| crystal | symmetry | case | expt. | method | remark | result |
|---|---|---|---|---|---|---|
| R-3c InF3(01-12) on P63/mmc MoSe2(0001) | - | - | - | r²SCAN+rVV10 with HSE06 band edges | - | hole barrier from InF3 into MoSe2 -5.17 eV; electron barrier from MoSe2 into InF3 -0.129 eV |
| Ca2IrAgC | P4/mmm | - | - | r²SCAN | - | reflection dip wavelength λ_dip 600 nm; R at the reflectance dip 34 % |
| AgNaIn2Se4 | I-42m, no. 121 | - | - | evGW@r²SCAN | - | computed lowest direct bandgap 1.567 eV |
| C6H5Cu2N5 | P21/c | N vacancy, site 4e at 0.36 0.67 0.88 | - | r²SCAN+rVV10 with HSE06 band edges | further charges may be stable | zero-phonon line energy E_ZPL for capture of a hole by the defect with charge -1 2.17 eV; lattice reorganization energy λ (h⁺ capture, initial q = -1) 0.44 eV; average phonon energy for hole capture in charge state -1 113 meV; classical hole capture barrier (q = -1) 1.68 eV; PL band maximum ħω_max for radiative capture of a VBM hole in charge state -1 1.73 eV; emission linewidth at 300 K for hole capture by the -1 charge state 0.53 eV |
| GeSeTe | Immm | - | - | rVV10 | - | near-Fermi-level density of states (DOS, window half-width ≈ 0.2 eV) 0.341 states/eV per atom; G_Hill 6.39 GPa; VRH Young's modulus 17.88 GPa; Poisson's ratio (Hill) 0.398 |
| Li2SnSe3 | Cc, no. 9 | - | - | r²SCAN + spin-orbit coupling | - | S (undoped, 900 K) -459 μV/K |
| SrLaAuIn | F-43m, no. 216 | - | - | r²SCAN | - | bare intraband plasma frequency ħω_p 4.38 eV; lowest plasmon energy ħω_pl 10.87 eV; quasi-static Q_LSPR (−ε1/ε2) at 633 nm 0.31; solar absorptance of an opaque sample 41 %; light transmittance τv of a 10 nm layer 31 %; avg. Im ε_inter for λ from 800 to 2500 nm 26 |
| SrZn2In2 | I4/mmm, no. 139 | - | - | r²SCAN | - | real dielectric function ε1(633 nm) -8.1; imaginary relative permittivity (2nk) at 633 nm 18 |
| La7AuBr12 | P-1, no. 2 | - | - | r²SCAN+rVV10 | - | 5d orbital population per La atom (occupied states) 1.9; mean energy of the filled lanthanum 5d states measured from the valence band edge -3.11 eV; 4f orbital population per La atom (occupied states) 0.2; mean energy of the filled lanthanum 4f states measured from the valence band edge -3.07 eV; 5d orbital population per Au atom (occupied states) 9.3; mean energy of the filled gold 5d states measured from the valence band edge -5.20 eV |
| AlB4N5 | I-4, no. 82 | - | - | PET-MAD-S 1.6 (machine-learned potential) | - | mean atomic volume 6.7 Å³/atom |
| Sr2Bi2O2Te3 | C2/m, no. 12 | p-type carriers | - | HSE06 + spin-orbit coupling | - | Seebeck coefficient (1e+18 cm⁻³ doping, 900 K) 432 μV/K; Seebeck coefficient (1e+19 cm⁻³ doping, 900 K) 412 μV/K; Seebeck coefficient (1e+20 cm⁻³ doping, 900 K) 229 μV/K; Seebeck coefficient (1e+21 cm⁻³ doping, 900 K) 80 μV/K |
| CuPd | P3m1, no. 156 | - | - | r²SCAN+SOC | - | near-Fermi-level density of states (DOS, window half-width ≈ 0.2 eV) 0.543 states/eV per atom; average band velocity magnitude at EF 5.609 10⁵ m/s |
| BiSbAlS4Cl | Cm, no. 8 | at the lattice parameters of BiSbAlS4Br | - | HSE06+D3(BJ) | - | computed VBM–CBM gap 2.30 eV |
| Sc8GaC4 | I4/m, no. 87 | - | - | r²SCAN | - | computed VBM–CBM gap 0.00 eV |
| BaTi2O4 | P-1, no. 2 | - | - | r²SCAN+U | - | density 4.85 g/cc; formation energy ΔEcp relative to the most competing phases 34 meV/atom |
| KAl3Si3O10(OH)2 | Cc, no. 9 | - | - | r²SCAN | - | mean K Bader volume 20.1 Å3; mean Al Bader volume 3.3 Å3; mean H Bader volume 2.4 Å3; mean Si Bader volume 2.7 Å3; mean O Bader volume 15.9 Å3 |
| amorphous Zn0.69Hf0.26Si0.05O1.31 | - | - | - | r²SCAN | a learned potential made the glass | εs 14.707 |
| Ta5Ru | Cmmm, no. 65 | +4.5% shear, axes [010] and [100] | - | HISS+SOC | - | computed VBM–CBM gap 0.00 eV |
| LiV4Ru5 | P4/mmm, no. 123 | - | - | r²SCAN | - | ε2^inter(0.5 eV) 62; ε2^inter(0.75 eV) 49; ε2^inter(1 eV) 43; ε2^inter(1.25 eV) 37; ε2^inter(1.5 eV) 44; ε2^inter(2 eV) 44 |
| FrGaS2 | C2/c, no. 15 | - | - | r²SCAN | - | wavenumber of the lowest-lying optical phonon at the Brillouin zone centre (negative if imaginary) 28.89 1/cm; average high-frequency dielectric constant 3.599; isotropically averaged refractive index n(λ → ∞) 1.897 |
| TlErSe2 | R-3m | at 300 K | - | r²SCAN+rVV10 | - | cutoff frequency for 50% of the phonon heat transport 38 1/cm; cutoff frequency for 90% of the phonon heat transport 144 1/cm |
| Ba4TiN4 | P-1, no. 2 | Ba self-interstitial | - | r²SCAN with HSE06 band edges | further charges may be stable | number of unpaired electrons (q = +2) 0.00; number of unpaired electrons (q = +1) 1 |
| RhCuZnGa | F-43m, no. 216 | - | - | r²SCAN | - | 4s orbital population per Ga atom (occupied states) 1.2; mean energy of the filled gallium 4s states measured from the Fermi level -7.74 eV; 4p orbital population per Ga atom (occupied states) 2.7; mean energy of the filled gallium 4p states measured from the Fermi level -4.18 eV |
| La3Pd6Zn2Al | P-3m1, no. 164 | - | - | r²SCAN | - | mean atomic volume 20.7 Å³/atom |
| Ca2Pt6Ge | C2/m, no. 12 | - | - | HSE06 | - | computed VBM–CBM gap 0.00 eV |
| P6/mmm HfB2(11-20) on Pnma SrIn2O4(100) | - | - | - | r²SCAN+rVV10 with HSE06 band edges | this method failed a lab check: a barrier's change between two metals on one substrate | n-type Schottky barrier height 0.30 eV; p-type Schottky barrier height 3.19 eV |
| BaZrPb2O6 | P4mm | - | - | optPBE-vdW | doubtful | harmonic average of the effective mass of holes over crystal directions 1.923 m₀ |
| sphalerite-type cadmium selenide | - | - | density 5.74 g/cm³ (zincblende, 300 K); CdSe (P63mc): cohesive energy 484 kJ/mol (heats of formation) | r²SCAN+rVV10 | - | density 5.60 g/cc; formation energy ΔEcp relative to the most competing phases -376 meV/atom; cohesion energy 2.74 eV per atom |
| Pb2LaUS6 | R3, no. 146 | - | - | r²SCAN+rVV10 shifted to the HSE06 gap | - | no(589 nm) 3.02; refractive index for 589 nm light polarised parallel to the c-axis 2.89 |
| BaZnPF | P4/nmm, no. 129 | (100) face, BaZnPF termination above BaZnPF | - | r²SCAN | - | Ba surface-atom displacement along the outward normal, referenced to the slab center -0.05 Å; Zn surface-atom displacement along the outward normal, referenced to the slab center -0.38 Å; P surface-atom displacement along the outward normal, referenced to the slab center -0.03 Å; F surface-atom displacement along the outward normal, referenced to the slab center 0.21 Å |
| Cu2MgSe2 | R-3m, no. 166 | - | - | r²SCAN | without LO-TO splitting | maximum zone-center phonon frequency (no LO-TO splitting) 303 1/cm |
| BiCuS3 | Pnma, no. 62 | - | - | r²SCAN | - | mean Bader charge on bismuth atoms 1.35 e; mean Bader charge on copper atoms 0.53 e; mean Bader charge on sulfur atoms -0.63 e |